First-principles data

## rhombohedral Nb<sub>2</sub>Fe<sub>3</sub>Ge (R-3m)
DFT (r2SCAN) results
partial DOS of Nb 4d states at E<sub>F</sub> per eV and Nb atom: 1.42
partial DOS of Fe 3d states at E<sub>F</sub> per eV and Fe atom: 0.83
partial DOS of Ge 4s states at E<sub>F</sub> per eV and Ge atom: 0.023
partial DOS of Ge 4p states at E<sub>F</sub> per eV and Ge atom: 0.23

## rhombohedral Ti<sub>3</sub>Mo<sub>3</sub>PdAl (R3)
DFT-PBEsol results
formation enthalpy: -0.27 eV atom⁻¹

## orthorhombic Cu<sub>3</sub>NbSe<sub>2</sub>S<sub>2</sub> (Cmm2), S on the Se site, at the allowed chemical potentials that minimize its formation energy
r²SCAN with HSE06 band edges results
defect formation enthalpy with the Fermi energy at midgap: -0.01 eV

## monoclinic LiBa<sub>2</sub>ReN<sub>4</sub> (P2<sub>1</sub>/m), (100)-oriented surface, terminated by 2 N over Ba, from the bulk band edges
DFT (r2SCAN) results
CBM depth below vacuum: 2.30 eV